DFT results

Crystal; Space group; Theory; Unit cell volume [Å³]; Number of atoms in the cell; Volume per atom [Å³]
Au4Cu3Li3Pt2; P4/mmm, no. 123; r²SCAN; 169.0; 12; 14.08